rock-salt ScAs, -1.2% biaxial strain in the (001) plane
functional: MACE-MPA-0 (machine-learned potential)
softest optical mode frequency at q = 0 (negative if unstable): 216.4 cm^-1